Zr4IrPt (space group P4/mcc) by r2SCAN => hull distance 20 meV/atom, cohesion energy 6.70 eV/atom, density of states at the Fermi energy 1.05 per eV per atom, γ_band 14.76 mJ/(mol K²), ρ_calc 10.28 g cm⁻³, E_form (SOC) -0.776 eV/atom
Pd3Au2Sn2 (space group C2/m) by r2SCAN => hull distance 67 meV/atom, cohesion energy 3.97 eV/atom, density of states at the Fermi energy 0.35 per eV per atom, γ_band 5.81 mJ/(mol K²), ρ_calc 12.87 g cm⁻³, E_form (SOC) -0.300 eV/atom